With DFT (r2SCAN), we obtain for Ti2AuGa (Pmm2) a volume of 16 Å³/atom.
With r2SCAN+rVV10, we obtain for Sc3Te4 (Cmmm) a volume of 28 Å³/atom.
With r2SCAN+rVV10, we obtain for ZnIn2Cl2F2 (C2/m) a volume of 21 Å³/atom.
With hybrid DFT (HSE06), we obtain for Fe6Sn3SiGe2 (Immm) a volume of 13 Å³/atom.
With DFT (r2SCAN), we obtain for CaZrSb (P4/nmm) a volume of 27 Å³/atom.
Calculations on ZnSnSeO6 (P312) with DFT (LDA) yield a volume of 11 Å³/atom.
Calculations on cubic gallium antimonide with hybrid DFT (HSE06) yield a volume of 29 Å³/atom.
With DFT-PBEsol, we obtain for Ca3CdO2S2 (Pmm2) a volume of 18 Å³/atom.
Calculations on InAl4N2P3 (R3m) (+1% biaxial strain in the (0001) plane) with hybrid DFT (HSE06) yield a volume of 17 Å³/atom.
With DFT (r2SCAN), we obtain for a statistically disordered mixed crystal of Mn0.75Fe0.25Sn2 (I4/mcm) a volume of 21 Å³/atom.
With PET-OMat-S (machine-learned potential), we obtain for rosiaite-type NiSb2O6 (P-31m) (at 6 GPa) a volume of 11 Å³/atom.
With r2SCAN-L, we obtain for Pd3Al (Pm-3m) a volume of 15 Å³/atom.
Calculations on AlFe2Si (Fm-3m) with OFR2 yield a volume of 11 Å³/atom.
With r2SCAN+rVV10, we obtain for RbGeSbTe3 (P2_1/m) a volume of 36 Å³/atom.
With OFR2, we obtain for Ni6SiGe (P4/mmm) (+1% uniaxial strain along [100]) a volume of 11 Å³/atom.
With r2SCAN+rVV10, we obtain for NaLiCaI4 (Imma) a volume of 36 Å³/atom.
With r2SCAN+rVV10, we obtain for CuGeAsTe (P-3m1) a volume of 24 Å³/atom.
Calculations on Mn3Te2Cl4 (Pnnm) with r2SCAN+rVV10 yield a volume of 24 Å³/atom.
With PET-OMat-S (machine-learned potential), we obtain for Pb3Si2C3 (Fmm2) a volume of 20 Å³/atom.
Calculations on PbCdUO6 (Cmmm) with DFT (r2SCAN) yield a volume of 14 Å³/atom.
Calculations on ZnAlSbTe (R3m) with OFR2 yield a volume of 28 Å³/atom.
Calculations on ZrTa5Pt2 (P-4m2) with MACE-MPA-0 (machine-learned potential) yield a volume of 18 Å³/atom.
With DFT-PBEsol, we obtain for LaTaN2O (Ima2) a volume of 13 Å³/atom.
With LAK, we obtain for Sr2CdZnO2S2 (P3m1) a volume of 21 Å³/atom.